Calculated properties

Calculations on V_O in TiNb3O6 (#148) (Wyckoff position 18f (0.03, 0.21, 0.67)) with r2SCAN with HSE06 band edges yield a ZPL energy for electron capture by the +1 charge state of 1.05 eV, a dFC (electron capture, initial charge state +1) of 0.30 eV, an average phonon energy for electron capture in charge state +1 of 47 meV, a lower bound to the Huang-Rhys S factor for electron capture at a centre in charge state +1 of 6.2, a classical CC-diagram barrier to nonradiative electron trapping by a defect of charge +1 of 0.48 eV and a free-to-bound emission peak (radiative electron capture, initial q = +1) of 0.76 eV.
With r2SCAN with HSE06 band edges, we obtain for interstitial N in HfO2 (Pca21) (remark: further charges may be stable) a ZPL energy for electron capture by the 0 charge state of 3.31 eV, an average phonon energy for electron capture in charge state 0 of 85 meV, a lower bound to the Huang-Rhys S factor for electron capture at a centre in charge state 0 of 13.6, a classical CC-diagram barrier to nonradiative electron trapping by a defect of charge 0 of 1.00 eV and a free-to-bound emission peak (radiative electron capture, initial q = 0) of 2.15 eV.
Calculations on La_i in A-La2O3 with r2SCAN with HSE06 band edges (remark: further charges may be stable) yield a zero-phonon line for hole capture in charge state +2 of 3.96 eV and a mean phonon energy of the q → q + 1 hole-capture transition with q = +2 of 54 meV.
Calculations on Ga on Ge's site in BaGeF6 (R-3m) with r2SCAN with HSE06 band edges (remark: further charges may be stable) yield a ZPL energy for electron capture by the 0 charge state of 5.87 eV, a dFC (electron capture, initial charge state 0) of 2.08 eV, an average phonon energy for electron capture in charge state 0 of 35 meV, a lower bound to the Huang-Rhys S factor for electron capture at a centre in charge state 0 of 60.2, a classical CC-diagram barrier to nonradiative electron trapping by a defect of charge 0 of 1.72 eV and a free-to-bound emission peak (radiative electron capture, initial q = 0) of 3.79 eV.
With r2SCAN with HSE06 band edges, we obtain for V_Ba in BaSr2O3 (#71) a ZPL energy for electron capture by the -1 charge state of 2.97 eV, a dFC (electron capture, initial charge state -1) of 0.76 eV, an average phonon energy for electron capture in charge state -1 of 38 meV, a lower bound to the Huang-Rhys S factor for electron capture at a centre in charge state -1 of 20.1, a classical CC-diagram barrier to nonradiative electron trapping by a defect of charge -1 of 1.62 eV and a free-to-bound emission peak (radiative electron capture, initial q = -1) of 2.21 eV.
With r2SCAN+rVV10 with HSE06 band edges, we obtain for P on S's site in CsTmS2 (R-3m) a ZPL energy for electron capture by the 0 charge state of 1.67 eV, a dFC (electron capture, initial charge state 0) of 0.52 eV, an average phonon energy for electron capture in charge state 0 of 23 meV, a lower bound to the Huang-Rhys S factor for electron capture at a centre in charge state 0 of 22.7, a classical CC-diagram barrier to nonradiative electron trapping by a defect of charge 0 of 0.63 eV and a free-to-bound emission peak (radiative electron capture, initial q = 0) of 1.15 eV.
Calculations on Al_C in C (#227) with r2SCAN with HSE06 band edges yield a ZPL energy for electron capture by the 0 charge state of 4.07 eV and an average phonon energy for electron capture in charge state 0 of 147 meV.
With r2SCAN with HSE06 band edges, we obtain for O_i in Ca4NiO6 (#167) (remark: further charges may be stable) a ZPL energy for electron capture by the +1 charge state of 2.46 eV, a dFC (electron capture, initial charge state +1) of 1.18 eV, a free-to-bound emission peak (radiative electron capture, initial q = +1) of 1.28 eV and a photoluminescence linewidth at 300 K for recombination of a conduction-band electron with the defect in charge state +1 of 0.64 eV.
With r2SCAN with HSE06 band edges, we obtain for S vacancy in Cu2ZnSiSe2S2 (C2) (remark: further charges may be stable) a zero-phonon line for hole capture in charge state -1 of 1.37 eV, a structural relaxation energy after a defect of charge -1 captures a hole of 0.21 eV, a mean phonon energy of the q → q + 1 hole-capture transition with q = -1 of 25 meV, a lower-bound estimate of the Huang–Rhys parameter S for hole trapping in charge state -1 of 8.6, a classical barrier for nonradiative hole capture in charge state -1 of 1.56 eV and a luminescence band maximum for radiative capture of a hole by the defect with charge -1 of 1.16 eV.
With r2SCAN with HSE06 band edges, we obtain for Sc on W's site in Sc2WO6 (P42/mnm) (remark: further charges may be stable) a ZPL energy for electron capture by the -2 charge state of 2.99 eV, a dFC (electron capture, initial charge state -2) of 1.02 eV, an average phonon energy for electron capture in charge state -2 of 58 meV, a lower bound to the Huang-Rhys S factor for electron capture at a centre in charge state -2 of 17.6, a classical CC-diagram barrier to nonradiative electron trapping by a defect of charge -2 of 0.96 eV and a free-to-bound emission peak (radiative electron capture, initial q = -2) of 1.97 eV.
With r2SCAN with HSE06 band edges, we obtain for V_Ag in Ag3HfF7 (#8) (Wyck. 4b, frac. coords. 0.01 0.21 0.6) (remark: further charges may be stable) a ZPL energy for electron capture by the 0 charge state of 1.53 eV, a dFC (electron capture, initial charge state 0) of 1.46 eV, an average phonon energy for electron capture in charge state 0 of 44 meV and a classical CC-diagram barrier to nonradiative electron trapping by a defect of charge 0 of 0.00 eV.
Calculations on Al vacancy in ZnAlPSe (R3m) with r2SCAN with HSE06 band edges (remark: further charges may be stable) yield a ZPL energy for electron capture by the +2 charge state of 1.96 eV, a dFC (electron capture, initial charge state +2) of 0.48 eV, an average phonon energy for electron capture in charge state +2 of 26 meV, a classical CC-diagram barrier to nonradiative electron trapping by a defect of charge +2 of 1.15 eV, a free-to-bound emission peak (radiative electron capture, initial q = +2) of 1.49 eV and a photoluminescence linewidth at 300 K for recombination of a conduction-band electron with the defect in charge state +2 of 0.39 eV.
With r2SCAN with HSE06 band edges, we obtain for interstitial O in Ca2Al2O5 (Ima2) (remark: further charges may be stable) a ZPL energy for electron capture by the -1 charge state of 3.79 eV, a dFC (electron capture, initial charge state -1) of 1.15 eV, an average phonon energy for electron capture in charge state -1 of 67 meV, a lower bound to the Huang-Rhys S factor for electron capture at a centre in charge state -1 of 17.2, a classical CC-diagram barrier to nonradiative electron trapping by a defect of charge -1 of 1.52 eV and a free-to-bound emission peak (radiative electron capture, initial q = -1) of 2.64 eV.
With r2SCAN with HSE06 band edges, we obtain for V_N in Ca3HfZr2N6 (#12) (site multiplicity 4, Wyckoff letter i, coordinates 0.17, 0, 0.06) (remark: further charges may be stable) a ZPL energy for electron capture by the +3 charge state of 1.03 eV, a dFC (electron capture, initial charge state +3) of 0.47 eV, an average phonon energy for electron capture in charge state +3 of 56 meV, a lower bound to the Huang-Rhys S factor for electron capture at a centre in charge state +3 of 8.5, a classical CC-diagram barrier to nonradiative electron trapping by a defect of charge +3 of 0.17 eV and a free-to-bound emission peak (radiative electron capture, initial q = +3) of 0.56 eV.
Calculations on Sb_Ge in Cu2CdGeTe3S (#8) with r2SCAN+rVV10 with HSE06 band edges yield a zero-phonon line for hole capture in charge state 0 of 0.55 eV, a structural relaxation energy after a defect of charge 0 captures a hole of 0.12 eV, a mean phonon energy of the q → q + 1 hole-capture transition with q = 0 of 19 meV, a lower-bound estimate of the Huang–Rhys parameter S for hole trapping in charge state 0 of 6.2, a classical barrier for nonradiative hole capture in charge state 0 of 0.38 eV and a luminescence band maximum for radiative capture of a hole by the defect with charge 0 of 0.43 eV.
With r2SCAN with HSE06 band edges, we obtain for Co_Zr in Zr2WO4(PO4)2 (#60) (remark: further charges may be stable) a zero-phonon line for hole capture in charge state -2 of 3.35 eV, a structural relaxation energy after a defect of charge -2 captures a hole of 0.82 eV, a mean phonon energy of the q → q + 1 hole-capture transition with q = -2 of 99 meV, a lower-bound estimate of the Huang–Rhys parameter S for hole trapping in charge state -2 of 8.3, a classical barrier for nonradiative hole capture in charge state -2 of 1.94 eV and a luminescence band maximum for radiative capture of a hole by the defect with charge -2 of 2.53 eV.